Computed values

According to r2SCAN, trigonal CuLuS<sub>2</sub> (space group P3m1) has a density of 6.48 g/cm³, an energy above competing phases of -19 meV/atom and a cohesive energy of 5.09 eV/atom.

According to r2SCAN, tetragonal MgBa<sub>2</sub>Si (space group P4/nmm) has a density of 3.66 g/cm³ and a cohesive energy of 2.93 eV/atom.

According to r2SCAN, orthorhombic MnTc<sub>2</sub>B<sub>3</sub> (space group Pnma) has a density of 8.28 g/cm³, an energy above competing phases of 20 meV/atom, a cohesive energy of 6.13 eV/atom and a states at Fermi level of 0.54 per eV per atom.

At the r2SCAN level, hexagonal WTaGeC (space group P6<sub>3</sub>mc) shows a density of 13.64 g/cm³, an energy above competing phases of 164 meV/atom, a cohesive energy of 7.03 eV/atom and a states at Fermi level of 0.42 per eV per atom.

At the r2SCAN level, Ti4NbTc (space group C2/m) shows a density of 6.37 g/cm³, a cohesive energy of 5.40 eV/atom and a states at Fermi level of 1.44 per eV per atom.

According to rev-vdW-DF2, trigonal SnPbI<sub>4</sub> (space group P3m1) has a density of 5.57 g/cm³.

At the r2SCAN+rVV10 level, orthorhombic PdSrSb (space group Pnma) shows a density of 7.14 g/cm³, an energy above competing phases of 10 meV/atom, a cohesive energy of 4.05 eV/atom and a states at Fermi level of 0.51 per eV per atom.

At the r2SCAN+rVV10 level, orthorhombic ordered TlAgI<sub>0.5</sub>Cl<sub>1.5</sub> (space group Fmm2) shows a density of 6.67 g/cm³, an energy above competing phases of 26 meV/atom and a cohesive energy of 2.87 eV/atom.

According to r2SCAN, trigonal VTiAs<sub>2</sub> (space group P-3m1) has a density of 5.98 g/cm³, an energy above competing phases of 6 meV/atom, a cohesive energy of 4.63 eV/atom and a states at Fermi level of 0.53 per eV per atom.

At the r2SCAN+D3 level, (H3P2O2Cl3)(HCl)2 (space group P1) shows a density of 1.76 g/cm³.

According to r2SCAN+U, tetragonal Mn<sub>7</sub>MgO<sub>8</sub> (space group P-42m) has a density of 4.27 g/cm³ and an energy above competing phases of 24 meV/atom.

According to PBEsol, hexagonal SnCu<sub>2</sub>In (space group P-6m2) has a density of 8.265 g/cm³, a mean distance to the nearest neighbour of 2.584 Å, a lattice constant a of 4.083 Å, a lattice constant c of 5.017 Å and a mean distance from the In site to its 6 nearest neighbours of 2.673 Å.